Bi1 K1 O5 Ra2 (Immm, orthorhombic) by r²SCAN => energy above hull 10 meV/atom, cohesive energy 4.19 eV/atom, density 7.25 g/cm³, formation energy with spin-orbit coupling -1.892 eV/atom
CsGaSe2-mC64 (C2/c, monoclinic) by r2SCAN+rVV10 => shear modulus 13 GPa, Young's modulus 34 GPa
Sr5 Te6 Y1 (C2/m, monoclinic) by r2SCAN+rVV10 => field gradient Vzz (Y) 0.13 ×10²¹ V/m², field gradient's asymmetry (Y) 0.79
H6 N2 Se4 Zn1 (P21, monoclinic) by HSE06+SOC => undoped Seebeck coefficient (900 K) -696 μV/K
Cu3 Ni1 Pt4 (P4/mmm, tetragonal), under uniaxial strain of +3% in the [100] direction by EAM (force field) => energy relative to the unstrained cell 3.654 meV/atom, uniaxial stress, positive in tension 3.263 GPa
yttrium aluminum garnet (Y3Al5O12), Al antisite on the Y site (Al(Y)) by HSE => transition level above valence band (+2/+1) 0.34 eV, transition level below conduction band (+2/+1) 5.91 eV, transition level above valence band (+1/0) 0.86 eV, transition level below conduction band (+1/0) 5.39 eV
titanium dodecaberyllide (I4/mmm, tetragonal) by vdW-DF2 => formation energy -0.14 eV per atom
Ag2 Cd1 S1 Se3 Si1 (Cm, monoclinic), In-for-Cd substitution (In(Cd)), in the growth environment that most promotes this defect by r2SCAN+rVV10 with HSE06 band edges => formation energy with Fermi level in mid gap 0.45 eV
Ba1 Bi1 F2 Sr1 (I4mm, tetragonal) by r2SCAN+rVV10 => field gradient Vzz (F) -1.15 ×10²¹ V/m², field gradient's asymmetry (F) 0.44
Ba3 Ca1 Pt2 (C2/m, monoclinic) by r2SCAN+rVV10 (remark: metallic, and in good metals electrons carry most of the heat) => bulk over shear modulus 2.32, longitudinal sound speed 2.10 km/s, transverse sound speed 1.10 km/s, mean sound speed 1.23 km/s, Debye temperature 106 K, minimum lattice thermal conductivity 0.20 W/(m K)
Ba5 O10 Ru2 (P63/mmc, hexagonal) by r²SCAN => shear modulus 36.7 GPa, Young's modulus 96.7 GPa, Poisson ratio 0.32, density 6.31 g/cm³, hydrostatic bulk modulus 83.9 GPa, universal anisotropy index 0.71
rock-salt ErSb (Fm-3m) by r2SCAN+rVV10 => mean Bader charge (Er) 1.66 e, mean Bader charge (Sb) -1.66 e
Ni2In-type Zr2Al, neutral Al vacancy (V(Al)), under aluminum-rich conditions by r²SCAN => unrelaxed formation energy 3.58 eV, change of net moment 0.0 μB
Cs2EuBr2Cl2 (I4/mmm) by r2SCAN+rVV10 => other spins edge below the valence band top 4.05 eV, other spins edge above the conduction band bottom 0.06 eV
Bi6 O16 P2 Ti1 (C2, monoclinic) by r²SCAN => strongest infrared line 1104 cm-1, strongest infrared line's intensity 2812 km/mol, total infrared intensity 29279 km/mol, highest polar longitudinal frequency 1152 cm-1
Al4 Ba3 O9 (P-1, triclinic) by r²SCAN => electron density of states mass 0.46 m_e, effective density of conduction states at 300 K 7.8e+18 per cm³, distance to the next conduction band 0.81 eV, hole mass 11 m_e, hole density of states mass 9.5 m_e, effective density of valence states at 300 K 7.4e+20 per cm³